Simulation summary

Task: estimate the r2SCAN result for Cu4MnTe4 (I-42m, tetragonal).
Answer: unit cell volume (Z = 2) 420.8 Å³

Q: What does r2SCAN give for BaTe4O9 (C2/c, monoclinic)?
A: The unit-cell volume (Z = 8) is 1920 Å³.

Task: estimate the MS-B86bl result for BaMg2SbBi (P3m1).
Answer: unit cell volume 170.0 Å³ and number of formula units Z 1

Q: What does r2SCAN give for Ba5Nb8O18 (P4/mmm, tetragonal)?
A: The cell volume is 843.2 Å³, the number of formula units Z is 2 and the volume per atom is 13.60 Å³.

Q: What does r2SCAN give for Ca5PtAu2 (Pbam, orthorhombic)?
A: The cell volume V (16 atoms) is 438.4 Å³ and the volume per atom is 27.40 Å³.

Q: What does rVV10 give for C16H11IO (P1, triclinic)?
A: The unit cell volume (Z = 1) is 312.9 Å³.

Task: estimate the PBEsol result for delafossite CuAlO2 (R-3m, rhombohedral).
Answer: unit-cell volume (hexagonal axes) 119.1 Å³, number of formula units Z 3 and volume per atom 9.928 Å³

Q: What does r2SCAN+D3(BJ) give for BiI2 (I4/mmm)?
A: The unit cell volume is 208.7 Å³, the number of atoms in the cell is 6 and the volume per atom is 34.78 Å³.

Task: estimate the revTPSS result for diaspore (AlO(OH)).
Answer: conventional cell volume (Z = 4) 119.8 Å³

Q: What does WC give for MgCd3SeS3 (R3m, rhombohedral)?
A: The cell volume V (hexagonal axes) is 606.9 Å³ and the number of formula units Z is 3.

Q: What does PBEsol give for CoNiCu2 (C2/m, monoclinic)?
A: The volume of the conventional unit cell (16 atoms) is 174.7 Å³.

Task: estimate the PBE result for LiNiGa2 (Fm-3m, cubic).
Answer: unit cell volume 209.1 Å³ and number of atoms in the cell 16

Task: estimate the r2SCAN+rVV10 result for TaMoTe2Se2 (P-6m2, hexagonal).
Answer: volume of the conventional unit cell (Z = 1) 143.8 Å³ and volume per atom 23.97 Å³

Task: estimate the PET-OMAD-S (machine-learned potential) result for In2NP (P3m1).
Answer: unit cell volume (Z = 1) 80.71 Å³

Q: What does r2SCAN give for Ba2InGa4Al3 (P-4m2)?
A: The unit-cell volume is 235.4 Å³ and the number of formula units Z is 1.

Task: estimate the r2SCAN+rVV10 result for Sc2RuNi (P4/mmm, tetragonal).
Answer: unit cell volume 63.17 Å³ and number of atoms in the cell 4